| Compound | Space group | Method | ε_1 at 633 nm | Im(ε) at 633 nm |
|---|---|---|---|---|
| La8GeAs3Te4 | R-3m | r²SCAN+rVV10 | 6.4 | 3.9 |
| tetragonal Rh5NbMg2B2 | P4/mbm | r2SCAN | 6.9 | 19 |
| tetragonal CuRh3Sr2As4 | P-4m2 | r2SCAN | -5.7 | 8.5 |
| hexagonal Au2Cu3Y | P6/mmm | r2SCAN | -7.0 | 9.4 |
| rhombohedral Zn8Mg3Sc | R3m | r2SCAN | -15 | 30 |
| monoclinic Zn3Pd4Sc2 | C2/m | r2SCAN | -6.2 | 17 |
| monoclinic Al3PdY | P2_1/m | r2SCAN | -0.80 | 23 |
| tetragonal Be12Cr | I4/mmm | r2SCAN | 2.5 | 17 |